Computed values

According to r²SCAN+rVV10 with HSE06 band edges, Li at the Hg position (LiHg) in Mg3HgTe4 (P-43m, cubic) (remark: further charges may be stable) has a photoluminescence linewidth at 300 K for recombination of a conduction-band electron with the defect in charge state 0 of 0.39 eV.
According to r2SCAN meta-GGA, CaScPuO6 (P-31c, trigonal) has an energy above the convex hull of 44 meV/atom, a cohesive energy of 5.95 eV per atom, a calculated density of 5.61 g/cm³ and a formation energy with SOC of -3.093 eV per atom.
At the r2SCAN meta-GGA level, Cu3ScS3 (R-3, rhombohedral) (300 K) shows a median mean free path of heat-carrying phonons of 18 nm, a median group velocity of heat-carrying phonons of 2.6 km s⁻¹ and a median τ of heat-carrying phonons of 7.1 ps.
At the HSE06 hybrid DFT level, VNi2Si3 (Ibam) shows a calculated energy band gap of 0.00 eV.
According to r2SCAN meta-GGA, BaLa2IrO6(O2) (P2/m, monoclinic) (600 K) has an a-axis phonon thermal conductivity κph of 1.7 W m⁻¹ K⁻¹, a κL,b of 2.1 W m⁻¹ K⁻¹ and a lattice thermal conductivity along the c axis of 1.4 W m⁻¹ K⁻¹.
At the r²SCAN shifted to the HSE06 gap with spin–orbit coupling level, W2SeS3 (Pm) shows a refractive index n (λ → ∞) of 3.34, a high-frequency relative permittivity of 11.1, an optical constant n at 589 nm of 4.02, a long-wavelength birefringence of 0.701, a Δn at 589 nm of 1.384 and a direct optical absorption onset E_onset at 1 μm⁻¹ of 1.94 eV.
At the r2SCAN meta-GGA level, LiS2 (P21/c) shows a volume per atom of 20.0 Å³/atom.
According to r2SCAN meta-GGA, Zr2S (P6_3/mmc, hexagonal) (remark: the crystal is unstable) has an exothermicity of the reaction with Mg(s) of 0.08 eV per Mg atom.
According to HSE06 hybrid DFT, Ba6Ag2O (P2_1/c, monoclinic) has a calculated energy band gap of 0.00 eV.
At the derived from r²SCAN and from the RPA on formation and cohesion (on r²SCAN's orbitals) level, trimagnesium dinitride (Pn-3m, cubic) shows an absolute difference between the RPA and DFT formation energies of 0.002 eV per atom.
At the r2SCAN meta-GGA level, Ca2Pt3Ga4Si (P-4m2, tetragonal) shows a σ_abs/V for a small spherical nanoparticle in water at λ = 400–700 nm of 23 μm²/μm³ and a σ_abs/V for a small spherical nanoparticle in water at λ = 700–1350 nm of 4.7 μm²/μm³.
At the r2SCAN meta-GGA level, Hf2RuSi2 (Immm) shows a bandgap calculated with spin–orbit coupling (SOC) of 0.00 eV.